Calculated properties

With a learned potential, on a structure that the potential relaxed and DFT didn't, we obtain for lithium vanadium nitride (LiV₂N₃) (P3̄m1, trigonal) a volume by a learned potential, on a structure that it relaxed and DFT didn't of 8.69 Å³ per atom, a formation energy by a learned potential, on a structure that it relaxed and DFT didn't of -0.867 eV per atom and an energy above rivals by a learned potential, on a structure that it relaxed and DFT didn't of 123 meV per atom. Calculations on ZrBC (Cmcm) with a learned potential, on a structure that the potential relaxed and DFT didn't yield a volume by a learned potential, on a structure that it relaxed and DFT didn't of 10.58 Å³ per atom, a formation energy by a learned potential, on a structure that it relaxed and DFT didn't of -0.743 eV per atom and an energy above rivals by a learned potential, on a structure that it relaxed and DFT didn't of 140 meV per atom. With a learned potential, on a structure that the potential relaxed and DFT didn't, we obtain for Li31GdPO8Cl15 (P4mm) a volume by a learned potential, on a structure that it relaxed and DFT didn't of 13.51 Å³ per atom, a formation energy by a learned potential, on a structure that it relaxed and DFT didn't of -2.035 eV per atom and an energy above rivals by a learned potential, on a structure that it relaxed and DFT didn't of 68 meV per atom.